Crystal & Space group & Theory & Result \\
\hline
Na2TlMnCl8 & P-1 & r2SCAN+U+rVV10 & sizes of spin moments (with spin-orbit coupling, Mn) 3.76 μB; net spin moment (with spin-orbit coupling) 4.00 μB per formula unit \\
Tl2AgPuCl6 & P21/c & r2SCAN+U & sizes of spin moments (with spin-orbit coupling, Pu) 4.56 μB; net spin moment (with spin-orbit coupling) 4.86 μB per formula unit \\
VNi6Ir & No. 38 & r²SCAN & sizes of spin moments (with spin-orbit coupling, V) 0.44 μB; sizes of spin moments (with spin-orbit coupling, Ir) 0.30 μB; net spin moment (with spin-orbit coupling) 3.00 μB per formula unit \\
Na5CmO5 & No. 12 & r²SCAN & sizes of spin moments (with spin-orbit coupling, Cm) 4.86 μB; net spin moment (with spin-orbit coupling) 4.89 μB per formula unit \\
Mn3Pd12Sb & No. 123 & r²SCAN & sizes of spin moments (with spin-orbit coupling, Mn) 4.19 μB; net spin moment (with spin-orbit coupling) 14.69 μB per formula unit \\
Na2PuCuSb2 & No. 26 & r2SCAN+rVV10 & sizes of spin moments (with spin-orbit coupling, Pu) 4.75 μB \\
CaBi2InO6 & R3 & r²SCAN & sizes of spin moments (with spin-orbit coupling, O) 0.13 μB; net spin moment (with spin-orbit coupling) 1.00 μB per formula unit \\
CaPu2Se4 & No. 122 & r²SCAN & sizes of spin moments (with spin-orbit coupling, Pu) 4.69 μB; net spin moment (with spin-orbit coupling) 9.70 μB per formula unit \\
Mg14CoSb & No. 187 & r²SCAN & sizes of spin moments (with spin-orbit coupling, Co) 1.84 μB \\
BiCuTeO6 & No. 13 & r²SCAN & sizes of spin moments (with spin-orbit coupling, Cu) 0.61 μB \\
MnIrCl6 & No. 5 & r2SCAN+U+rVV10 & sizes of spin moments (with spin-orbit coupling, Mn) 4.35 μB; net spin moment (with spin-orbit coupling) 4.16 μB per formula unit \\
Fe14RuIr & No. 65 & r²SCAN & sizes of spin moments (with spin-orbit coupling, Ru) 0.74 μB; sizes of spin moments (with spin-orbit coupling, Ir) 0.61 μB; net spin moment (with spin-orbit coupling) 39.11 μB per formula unit \\
PaCl3 & No. 63 & r2SCAN+rVV10 & sizes of spin moments (with spin-orbit coupling, Pa) 1.38 μB \\
Na2PuZr2Se6 & No. 12 & r2SCAN+rVV10 & sizes of spin moments (with spin-orbit coupling, Pu) 4.70 μB; sizes of spin moments (with spin-orbit coupling, Zr) 0.22 μB \\
RbCuPu2S4 & No. 63 & r²SCAN & sizes of spin moments (with spin-orbit coupling, Pu) 4.54 μB \\
Ba3PaPu2O9 & No. 12 & r2SCAN+U & sizes of spin moments (with spin-orbit coupling, Pu) 3.73 μB \\
Sr2AmMoO6 & No. 14 & r2SCAN+U & sizes of spin moments (with spin-orbit coupling, Am) 4.93 μB; sizes of spin moments (with spin-orbit coupling, Mo) 0.76 μB; net spin moment (with spin-orbit coupling) 6.82 μB per formula unit \\
Rb4NpPu3S8 & No. 166 & r2SCAN+rVV10 & sizes of spin moments (with spin-orbit coupling, Np) 3.42 μB; sizes of spin moments (with spin-orbit coupling, Pu) 4.61 μB; net spin moment (with spin-orbit coupling) 18.41 μB per formula unit \\
Eu2PtN2 & No. 139 & r²SCAN & sizes of spin moments (with spin-orbit coupling, Eu) 6.24 μB; sizes of spin moments (with spin-orbit coupling, Pt) 0.28 μB; sizes of spin moments (with spin-orbit coupling, N) 0.34 μB; net spin moment (with spin-orbit coupling) 11.99 μB per formula unit \\
Cs3PaNp2Se6 & No. 12 & r2SCAN+rVV10 & sizes of spin moments (with spin-orbit coupling, Pa) 1.11 μB; sizes of spin moments (with spin-orbit coupling, Np) 3.63 μB \\
LiBiCu2O4 & No. 129 & r²SCAN & sizes of spin moments (with spin-orbit coupling, Cu) 0.58 μB \\
Cs2Y2PaS6 & No. 12 & r2SCAN+rVV10 & sizes of spin moments (with spin-orbit coupling, Pa) 0.82 μB; net spin moment (with spin-orbit coupling) 0.93 μB per formula unit \\
U2Mo3Ge4 & P21/c & r²SCAN & sizes of spin moments (with spin-orbit coupling, U) 1.94 μB; net spin moment (with spin-orbit coupling) 4.01 μB per formula unit \\
Th2PuSe3 & P-3m1 & r2SCAN+rVV10 & sizes of spin moments (with spin-orbit coupling, Pu) 4.87 μB \\
TlOs(PO4)2 & No. 147 & r²SCAN & sizes of spin moments (with spin-orbit coupling, Os) 1.28 μB \\
NaHgCrCl6 & No. 163 & r2SCAN+U+rVV10 & sizes of spin moments (with spin-orbit coupling, Cr) 2.74 μB \\
CsNpTe2Cl & No. 11 & r2SCAN+rVV10 & sizes of spin moments (with spin-orbit coupling, Np) 2.89 μB \\
Mn2Pd3Pt7 & No. 69 & r²SCAN & sizes of spin moments (with spin-orbit coupling, Mn) 4.10 μB; sizes of spin moments (with spin-orbit coupling, Pd) 0.11 μB \\
CoCrPaO6 & No. 2 & r2SCAN+U & sizes of spin moments (with spin-orbit coupling, Co) 2.54 μB; sizes of spin moments (with spin-orbit coupling, Cr) 0.88 μB; net spin moment (with spin-orbit coupling) 4.00 μB per formula unit \\
linarite (PbCu(SO4)(OH)2) & - & r2SCAN+U+rVV10 & sizes of spin moments (with spin-orbit coupling, Cu) 0.72 μB; net spin moment (with spin-orbit coupling) 1.00 μB per formula unit \\
BaCa3Ir & No. 221 & r²SCAN & sizes of spin moments (with spin-orbit coupling, Ba) 0.16 μB \\
Li3PuCl7 & No. 8 & r2SCAN+rVV10 & sizes of spin moments (with spin-orbit coupling, Pu) 3.68 μB; net spin moment (with spin-orbit coupling) 3.84 μB per formula unit \\